DFT results

* CsNaU2O7 (space group P4/mmm): r²SCAN shifted to the HSE06 gap with spin–orbit coupling refractive index at long wavelengths 1.97, electronic permittivity 3.88, refractive index at 589 nm 2.03, birefringence at long wavelengths 0.000, birefringence at 589 nm 0.017, Abbe number 21
* tetragonal BaSr4Au2O8 (space group I4/mmm): r²SCAN shifted to the HSE06 gap refractive index at long wavelengths 2.07, electronic permittivity 4.30, refractive index at 589 nm 2.13, birefringence at long wavelengths 0.218, birefringence at 589 nm 0.254, Abbe number 25
* monoclinic K2SnCl4F2 (space group C2/m): r²SCAN+rVV10 shifted to the HSE06 gap refractive index at long wavelengths 1.64, electronic permittivity 2.68, refractive index at 589 nm 1.66, birefringence at long wavelengths 0.084, birefringence at 589 nm 0.092, Abbe number 46
* rhombohedral BiFeIn2O6 (space group R3): r²SCAN+U shifted to the HSE06 gap refractive index at long wavelengths 2.29, electronic permittivity 5.24, refractive index at 589 nm 2.43, birefringence at long wavelengths 0.059, birefringence at 589 nm 0.051, Abbe number 9.6